First-principles data

monoclinic Sr2Ag3In (Cm) by DFT (r2SCAN) → net magnetic moment 0.0 μB per atom
tetragonal HfNb2Te2 (I4/mmm) by r²SCAN+rVV10 → interband ε2 (0.5 eV) 35, interband ε2 (0.75 eV) 22, interband ε2 (1 eV) 19, interband ε2 (1.25 eV) 16, interband ε2 (1.5 eV) 15, interband ε2 (2 eV) 14
ScTiCu4GaAl (P4/mmm) by DFT (r2SCAN) → interband ε2 (0.5 eV) 31, interband ε2 (0.75 eV) 21, interband ε2 (1 eV) 17, interband ε2 (1.25 eV) 24, interband ε2 (1.5 eV) 22, interband ε2 (2 eV) 12
trigonal MgCo(OH)2Cl2 (P3m1) by r²SCAN+U+rVV10 → electron density of states mass 12 m_e, effective density of conduction states at 300 K 1e+21 per cm³, distance to the next conduction band of its spin 0.47 eV, distance to the conduction bottom of the other spin 0.79 eV, hole mass 2.5 m_e, hole density of states mass 3.6 m_e